Within HSE06 hybrid DFT, MoPt2-type VPt2 in Immm is found to have a volume of the unit cell of 85.39 Å³ and a number of formula units Z of 2.
BaSeO4 (barium selenate) in P2_1/c, monoclinic was studied in r2SCAN meta-GGA, where its volume of the unit cell (24 atoms) equals 397.9 Å³.
Within DFT (PBE), Sr2ZrSnO6 in I4/m, tetragonal is found to have a volume of the unit cell of 283.8 Å³, a number of atoms in the cell of 20 and a volume per atom of 14.19 Å³.
Ga2AlPSb2 in I-4m2, tetragonal was studied in OFR2, where its volume of the unit cell equals 307.1 Å³ and its number of formula units Z equals 2.
Within r2SCAN meta-GGA, Cu8Ge in I4/mmm is found to have a volume of the unit cell of 213.1 Å³ and a number of formula units Z of 2.
Within r2SCAN meta-GGA, ThNiAg in P-62m, hexagonal is found to have a volume of the unit cell of 180.3 Å³ and a number of atoms in the cell of 9.
Within r2SCAN+rVV10, Ra2Bi4O7I2 in P1, triclinic is found to have a volume of the unit cell (Z = 1) of 349.8 Å³ and a volume per atom of 23.32 Å³.
NaHg2AlS4 in I-42m, tetragonal was studied in PET-OMat-S (machine-learned potential), where its volume of the unit cell equals 400.7 Å³ and its number of atoms in the cell equals 16.